Calculated properties

LDA predicts that rock-salt YN (space group Fm-3m, cubic) has a unit cell volume (Z = 4) of 112.4 Å³.
PET-OMat-S (machine-learned potential) gives NiCu3Mg2 (space group P-3m1, trigonal) a unit cell volume (6 atoms) of 84.15 Å³.
rSCAN predicts that HfV3Si8 (space group Amm2, orthorhombic) has a unit cell volume (24 atoms) of 331.2 Å³.
r²SCAN predicts that FeNi9Zn2 (space group P4/mmm, tetragonal) has a unit cell volume of 131.6 Å³ and a number of atoms in the cell of 12.
r2SCAN+rVV10 gives Y2NiN2 (space group I4/mmm, tetragonal) a unit cell volume of 141.5 Å³, a number of atoms in the cell of 10 and a volume per atom of 14.15 Å³.
r2SCAN+rVV10 predicts that ZnAl2S4 (space group Fd-3m, cubic) has a unit cell volume of 996.2 Å³ and a number of atoms in the cell of 56.
HSE06 gives PrAsTe (space group Pnma, orthorhombic) a unit cell volume (Z = 4) of 330.8 Å³.
PET-OMat-S (machine-learned potential) predicts that BeZn3Te3S (space group Cm, monoclinic) has a unit cell volume (16 atoms) of 402.6 Å³ and a volume per atom of 25.16 Å³.
GGA-PBEsol predicts that MnSe2 (space group Cmmm) has a unit cell volume (12 atoms) of 227.7 Å³ and a volume per atom of 18.97 Å³.
r²SCAN predicts that Sc2BiSbO8 (space group Immm, orthorhombic) has a unit cell volume of 296.4 Å³, a number of formula units Z of 2 and a volume per atom of 12.35 Å³.
GGA-PBE gives RhAl (space group P3m1, trigonal) a unit cell volume (Z = 4) of 116.1 Å³.
RPBE gives cubic MgZrF6 a unit cell volume (32 atoms) of 548.7 Å³ and a volume per atom of 17.15 Å³.
r2SCAN+rVV10 predicts that AlBO3 (space group C2/c, monoclinic) has a unit cell volume (40 atoms) of 298.0 Å³.
r2SCAN+rVV10 gives FrRb3Na2Bi2 (space group P3m1, trigonal) a unit cell volume (Z = 1) of 353.7 Å³.
MACE-MPA-0+D3(BJ) (machine-learned potential) gives Cs2AcLaTeS3 (space group Pm, monoclinic) a unit cell volume of 281.1 Å³ and a number of atoms in the cell of 8.
GAM gives Ca2Ir2GaGe (space group P4mm, tetragonal) a unit cell volume of 128.8 Å³, a number of atoms in the cell of 6 and a volume per atom of 21.47 Å³.